First-principles data

| Compound | Symmetry | System | Theory | Result |
|---|---|---|---|---|
| Al4BaNa2O16Si4 | Iba2 | temperature: 600 K | r2SCAN | κ_L 2.0 W/(m K); lattice thermal conductivity without isotope scattering 2.0 W/(m K); lattice thermal conductivity at a crystallite size of 100 nm 1.9 W/(m K); phonon thermal diffusivity 0.73 mm²/s; C_V 2.72 MJ/(m³ K); heat-capacity-weighted relative anharmonic linewidth (% of phonon frequency) 4.5 |
| O5S2Tb2Ti2 | I4/mmm | - | HSE06 | crystal density 5.70 g/cm^3; energy relative to competing phases -45 meV/atom |
| Cu2NiZn2 | Cmmm | - | r2SCAN | occupation n_3d per Ni atom 9.1; nickel 3d band centre (filled states only, Fermi level at zero) -1.88 eV; occupation n_3d per Cu atom 9.8; copper 3d band centre (filled states only, Fermi level at zero) -3.17 eV; occupation n_3d per Zn atom 10; zinc 3d band centre (filled states only, Fermi level at zero) -7.76 eV |
| hexagonal BaVSe3 | P63/mmc | - | r2SCAN | Bader partial charge averaged over Ba sites 1.53 e; Bader partial charge averaged over V sites 1.42 e; Bader partial charge averaged over Se sites -0.98 e |
| Ba3LaNp2O9 | Cm | - | r2SCAN | distance to the convex hull 34 meV/atom; cohesive energy 6.32 eV atom⁻¹; crystal density 7.37 g/cm^3; energy of formation including the spin-orbit interaction -3.382 eV atom⁻¹ |
| CrFeB | I4/mcm | disordered solid solution | r2SCAN | mean abs. μ_spin in Fe spheres 2.24 μB; mean abs. μ_spin in Cr spheres 0.42 μB; mean abs. μ_spin in B spheres 0.06 μB |
| chalcostibite CuS2Sb | Pnma | - | r2SCAN's bands fitted to HSE06's (with spin-orbit coupling) | band-gap energy of the bands employed, from HSE06 with spin-orbit coupling (SOC) 1.60 eV |
| CaGe2S3SrTe | Pm | - | MS-B86bl | calculated smallest valence-to-conduction band gap at the same k-point 1.299 eV |